Computed values

Zn2GeSnO6 [R3] | rigid-ion Morse (force field) | unit cell volume (hexagonal axes) 313.5 Å³ | number of formula units Z 3 | volume per atom 10.45 Å³
Si2GeC [P-4m2] | DFT-PBEsol | unit cell volume (4 atoms) 59.68 Å³
mercury indium selenide [C2] | DFT-PBEsol | unit cell volume (Z = 2) 395.8 Å³
TaReS2Se2 [P3m1] | r2SCAN+rVV10 | unit cell volume 120.2 Å³ | number of formula units Z 1
hafnium indium nitride Hf2In2N [P-3m1] | DFT (r2SCAN) | unit cell volume 90.90 Å³ | number of atoms in the cell 5 | volume per atom 18.18 Å³
palladium indium mercury selenide Pd10InHgSe2 [I4/mmm] | DFT (r2SCAN) | unit cell volume (28 atoms) 465.4 Å³ | volume per atom 16.62 Å³
Li2Fe3Ir8Al3 [Pm-3m] | DFT (r2SCAN) | unit cell volume (16 atoms) 209.4 Å³ | volume per atom 13.09 Å³
vanadium tungsten selenide VW3Se8 [Pmm2] | r2SCAN+D3(BJ) | unit cell volume (Z = 1) 244.1 Å³
intermetallic CoMg [Pm-3m] | DFT-PBEsol | unit cell volume (Z = 1) 26.80 Å³
L11 NiCu [R-3m] | SevenNet-l3i5 (machine-learned potential) | unit cell volume (hexagonal axes) 67.20 Å³ | number of formula units Z 3 | volume per atom 11.20 Å³
zinc-blende ZnTe | Stillinger-Weber (force field) | unit cell volume (8 atoms) 227.1 Å³
W2TeO9 [P-3m1] | PET-OMAD-S (machine-learned potential) | unit cell volume 167.9 Å³ | number of formula units Z 1
hafnium vanadium arsenide HfVAs [P4/nmm] | DFT (r2SCAN) | unit cell volume (Z = 2) 96.84 Å³
cobalt iron carbide CoFeC4 [R-3m] | PET-OMat-S (machine-learned potential) | unit cell volume (hexagonal axes, Z = 3) 141.2 Å³ | volume per atom 7.847 Å³
AgZr2S3Cl3 [P31m] | r2SCAN+rVV10 | unit cell volume 222.5 Å³ | number of atoms in the cell 9 | volume per atom 24.72 Å³
intermetallic Gd3Ni6In2 [Im-3m] | DFT (r2SCAN) | unit cell volume 764.7 Å³ | number of formula units Z 4 | volume per atom 17.38 Å³
gallium telluride [I4/mcm] | r2SCAN+rVV10 | unit cell volume (Z = 8) 442.6 Å³
cobalt osmium oxide CoOsO4 [C2/m] | DFT (r2SCAN) | unit cell volume 228.0 Å³ | number of formula units Z 4
BaAu3Ga4 [P4/mmm] | DFT (r2SCAN) | unit cell volume (Z = 1) 171.9 Å³ | volume per atom 21.49 Å³
lithium manganese antimonide Li3MnSb2 [P4_2/nmc] | DFT (r2SCAN) | unit cell volume 250.6 Å³ | number of formula units Z 2
Hg6SSe2Te3 [Pm] | HISS | unit cell volume 371.8 Å³ | number of formula units Z 1 | volume per atom 30.98 Å³
titanium mercury thallium nitride Ti6HgTlN2 [Fm-3m] | DFT (r2SCAN) | unit cell volume 583.6 Å³ | number of formula units Z 4
cubic SrTiO3 [Pm-3m] | MACE-MPA-0+D3(BJ) (machine-learned potential) | unit cell volume (Z = 1) 60.12 Å³
ordered Hf0.5Zr0.5O2 [Pmmn] | PET-MAD-S 1.6 (machine-learned potential) | unit cell volume 134.4 Å³ | number of atoms in the cell 12 | volume per atom 11.20 Å³
CSi3 [P3m1] | DFT (r2SCAN) | unit cell volume 58.86 Å³ | number of formula units Z 1 | volume per atom 14.72 Å³
WGe2 [P6222] | MS-PBEl | unit cell volume (9 atoms) 135.1 Å³ | volume per atom 15.01 Å³
ZrAu2Zn2 [Cmcm] | DFT (r2SCAN) | unit cell volume (Z = 4) 342.6 Å³
Ba3SbClBr2 [P4/mmm] | DFT (r2SCAN) | unit cell volume (7 atoms) 306.7 Å³
lead gold fluoride PbAuF8 [P1] | DFT (r2SCAN) | unit cell volume 312.2 Å³ | number of formula units Z 2
bismuth indate [Pna2_1] | DFT-PBEsol | unit cell volume (Z = 4) 279.7 Å³
niobium molybdenum vanadium oxide NbMoV2O8 [Pmmm] | SevenNet-l3i5 (machine-learned potential) | unit cell volume 138.0 Å³ | number of atoms in the cell 12
ZnSc6Se3S2 [C2/m] | DFT (r2SCAN) | unit cell volume 467.5 Å³ | number of formula units Z 2